First-principles data

[r²SCAN+rVV10] orthorhombic TiS5 (Cmcm): electronic DOS at the Fermi energy = 0.005 per eV per atom
[r2SCAN] La2Ni3P4 (P-4m2): electronic DOS at the Fermi energy = 0.39 per eV per atom
[r2SCAN] K3LiCd2F9 (P-3m1): electronic DOS at the Fermi energy = 0.18 per eV per atom
[r2SCAN] tetragonal ThNi2Si2 (I4/mmm): electronic DOS at the Fermi energy = 0.50 per eV per atom
[r2SCAN] hexagonal Y3PtIn3Sn2 (P-62m): electronic DOS at the Fermi energy = 0.49 per eV per atom
[r2SCAN] hexagonal AuTi3N2 (P6_3/mmc): electronic DOS at the Fermi energy = 0.64 per eV per atom
[r2SCAN] rhombohedral Rh2ZnB (R3m): electronic DOS at the Fermi energy = 0.46 per eV per atom
[r2SCAN] orthorhombic LiAg2F4 (Fddd): electronic DOS at the Fermi energy = 0.25 per eV per atom
[r2SCAN] rhombohedral Hf2C (R-3m): electronic DOS at the Fermi energy = 0.65 per eV per atom
[r²SCAN+rVV10] Ba2SrLaS4 (P2/m): electronic DOS at the Fermi energy = 0.26 per eV per atom
[r²SCAN+rVV10] rhombohedral Ba8SrAu6 (R-3): electronic DOS at the Fermi energy = 0.56 per eV per atom
[r2SCAN] tetragonal Y2IrPt3Al4 (P-4m2): electronic DOS at the Fermi energy = 0.63 per eV per atom
[r2SCAN] orthorhombic Pd3Pt3B2 (Cmcm): electronic DOS at the Fermi energy = 0.41 per eV per atom
[r2SCAN] rhombohedral Hf3ZrNb8 (R3m): electronic DOS at the Fermi energy = 1.89 per eV per atom
[r2SCAN] orthorhombic MgFeP (Pnma): electronic DOS at the Fermi energy = 0.35 per eV per atom
[r2SCAN] orthorhombic CoRu3 (Pmmn): electronic DOS at the Fermi energy = 0.91 per eV per atom
[r2SCAN] orthorhombic Yb3Cu4Ge4 (Immm): electronic DOS at the Fermi energy = 1.28 per eV per atom
[r2SCAN] monoclinic Y3CoSi3 (C2/m): electronic DOS at the Fermi energy = 0.51 per eV per atom
[r2SCAN] orthorhombic Sr12Cu5In (Immm): electronic DOS at the Fermi energy = 0.68 per eV per atom
[r2SCAN] Ta12Cr (R-3m): electronic DOS at the Fermi energy = 0.60 per eV per atom